First-principles data

monoclinic Na2YBiS4 in C2 / r²SCAN+rVV10 / energy of formation: -1.5 eV/atom
hexagonal LiCaNi3In in P63mc / GGA-PBE / density: 5.71 g/cm³ / energy above competing phases: 64 meV/atom / cohesive energy: 3.51 eV/atom / states at Fermi level: 0.63 per eV per atom
hexagonal YTe in P-6m2 / GGA-PBEsol / elastic constant C13: 47.93 GPa / elastic constant C33: 142.8 GPa / elastic constant C44: 62.06 GPa / Poisson's ratio (Hill average): 0.257 / longitudinal speed of sound in a polycrystal: 4.303 km/s / transverse speed of sound in a polycrystal: 2.462 km/s
B1 CaTe, P = 1.5 GPa / rev-vdW-DF2 / hole mass (harmonic mean over directions): 0.307 m_e
HCl in P63/m / r²SCAN+rVV10 / energy of formation: -0.6 eV/atom
cubic TlLaSe2 in Fd-3m / r²SCAN+rVV10 / net moment: 0.0 μB/atom
monoclinic CaHf2S4 in P2/m, wavelength: 633, thickness: 10 / PBEsol, for the best-conducting or the mean polarisation / energy of the lowest plasmon for the best-conducting or the mean polarisation: 1.81 eV
cubic diamond (C), sheared by +3.6% between the [110] and [001] axes / GW (G₀W₀@PBE) / calculated band gap: 5.3 eV; vs lab value: unstrained C (diamond, Fd-3m): band gap 5.45 eV
δ-HfN(001) slab, 6.8 Å thick layer / GGA-PBE / surface energy: 1.4 J/m2
tetragonal TiNb2O3 in P4/mmm / r²SCAN, from the Fermi surface / mean plasma frequency: 3.48 eV
orthorhombic Cs2MnCrO4 in C2221 / GGA-PBE / energy of formation: -1.7 eV/atom
tetragonal La4Nb3O12(AsO4) in P-4 / r²SCAN / density: 5.76 g/cm³ / energy above competing phases: 5 meV/atom / cohesive energy: 6.69 eV/atom
hexagonal BN in P-6m2, starting from the WC-type structure / rev-vdW-DF2 / energy of formation: 1.2 eV/atom; vs lab value: BN (hexagonal (graphite-like), P63/mmc): formation enthalpy -254 kJ/mol
BiSbTe3, isolated sheet, parallel-stacked bilayer, Te on top of Sb / PBE+D3 / binding energy of the two layers: 0.304 J/m²
rhombohedral ordered In0.75Al0.25N in R-3m / PBE0 / calculated band gap: 2.5 eV
hexagonal Ag2ZnTeI2 in P63mc / r²SCAN+rVV10 / hole mass in the heaviest direction: 1.32 mₑ / holes' distance to the next band at their edge: 0.00 eV / electrons' least distance to the next band, among the states near their edge: 0.28 eV / holes' least distance to the next band, among the states near their edge: 0.00 eV / distance from the electrons' edge to the other spin's: 0.00 eV / distance from the holes' edge to the other spin's: 0.00 eV
wurtzite MgSe / GGA-PBE / hole mass (harmonic mean over directions): 0.506 m_e
tetragonal Hf2VO6 in P42/mnm / GGA-PBE / largest atomic moment: 0.80 μB / magnetisation: 0.11 T / lead of parallel spins over the best other order: 4 meV per magnetic atom
Li3Sr4H12 in Im-3m / r²SCAN / volume: 11 Å³/atom
PdCuSn2 in P-3m1 / LDA (VWN) / density of states within about 0.2 eV of the Fermi level: 0.330 states/eV per atom / mean Fermi velocity: 10.14 10⁵ m/s
monoclinic NaFeS2 in P21/c / r²SCAN / largest atomic moment: 3.33 μB / magnetisation: 0.00 T / lead of parallel spins over the best other order: -533 meV per magnetic atom
rhombohedral ordered In0.5Ga0.5S0.5Se0.5 in R3m, isolated sheet, 3-layer stack / PET-MAD-S 1.6+D3(BJ) (machine-learned potential) / cleavage energy: 0.3 J/m2
cubic HgPb3 in Pm-3m / r²SCAN / density: 11.58 g/cm³ / energy above competing phases: 22 meV/atom / states at Fermi level: 0.48 per eV per atom
tetragonal Li5SbSe in P4/mmm / r²SCAN / mean electron mass: 0.43 m_e